DFT results

SrCu₂GeSe₄ (Ama2) / r2SCAN / density-of-states mass of the electrons: 0.965 mₑ / electron mass in the lightest direction: 0.428 mₑ / electron mass in the heaviest direction: 1.173 mₑ / electrons' distance to the next band at their edge: 0.74 eV / density-of-states mass of the holes: 1.81 mₑ / hole mass in the lightest direction: 0.439 mₑ